compound & space group & functional & mean linear thermal expansion coefficient at 300 K [10⁻⁶/K] & mean Grüneisen parameter at 300 K & heat capacity at constant pressure at 300 K [J/(mol K)] & entropy at 298.15 K [J/(mol K)] & experiment \\
\hline
LaSnPb₂ & P4/mmm & PBEsol & 17.43 & 2.040 & 103.40 & 208.20 & - \\
indium(III) nitride (InN) & Cmc2₁ & PET-OMAD-S (machine-learned potential) & 4.342 & 0.803 & 39.52 & 47.00 & InN (hexagonal, P63mc): standard entropy 43.5 J/(mol K) (298 K); InN (wurtzite, P63mc): linear thermal expansion coefficient 3.8 10⁻⁶/K (298 K), heat capacity 41.8 J/(mol K) (300 K) \\